Simulation summary

| Compound | Space group | Functional | Result |
|---|---|---|---|
| Magnéli phase Ti6O11 | - | r2SCAN+DMFT at 600 K, paramagnetic | largest single-axis instantaneous local moment from dynamical mean-field theory 1.36 μB; largest persistent on-site moment along one axis in the paramagnetic DMFT solution 0.91 μB |
| monoclinic Na2Mn2S3 (sodium manganese sulfide) | C2/c | r2SCAN+DMFT at 600 K, paramagnetic | largest single-axis instantaneous local moment from dynamical mean-field theory 4.75 μB; largest persistent on-site moment along one axis in the paramagnetic DMFT solution 4.72 μB; paramagnetic DFT+DMFT gap 3.12 eV |